PET-OMat-S (machine-learned potential) predicts that ScMoN3 (space group Ama2) has a volume of the conventional unit cell (20 atoms) of 265.7 Å³ and a volume per atom of 13.29 Å³.

PBEsol predicts that PtNiMg4S8 (space group No. 12) has a volume of the conventional unit cell (Z = 2) of 534.3 Å³ and a volume per atom of 19.08 Å³.